La2RuGe2 (space group C2/m) | r2SCAN meta-GGA | cell volume: 476.2 Å³ | number of atoms in the cell: 20
ordered PbTi$_{0.5}$Hf$_{0.5}$O$_{3}$ (space group P4/mmm, #123) | DFT (PBEsol) | conventional cell volume (10 atoms): 130.0 Å³
Cd$_{4}$Zn$_{3}$S$_{6}$Se (space group R3m, #160) | Stillinger-Weber (force field) | unit cell volume (hexagonal axes, 42 atoms): 962.1 Å³
ZnHg$_{3}$Se$_{4}$ (space group P$\bar{4}$3m, #215) | PET-OMAD-S (machine-learned potential) | unit-cell volume: 216.2 Å³ | number of formula units Z: 1
K2TeSe (space group Pnma) | r²SCAN+rVV10 | volume of the unit cell (16 atoms): 540.3 Å³
CoPd (space group Pm-3m) | r2SCAN meta-GGA | conventional cell volume: 27.49 Å³ | number of formula units Z: 1 | volume per atom: 13.74 Å³
TiCu$_{2}$ (space group Cmcm, #63) | r2SCAN meta-GGA | unit cell volume (Z = 4): 157.2 Å³
BaCu$_{6}$As$_{2}$ (space group P4/mmm, #123) | optB86b-vdW | volume of the unit cell (Z = 1): 151.4 Å³